Computed values

When monoclinic NiC4Bi2 in P21/m is calculated with r2SCAN+rVV10, the unit cell volume (Z = 2) is 230.4 Å³ and the volume per atom is 16.46 Å³.